DFT results

DFT (r2SCAN) run on thorium ruthenium boride (ThRu₂B₂) [Fddd] finished: cell volume (40 atoms) = 594.4 Å³, volume per atom = 14.86 Å³
DFT-PBE run on CdZn2S3 [P3m1] finished: cell volume (Z = 2) = 263.6 Å³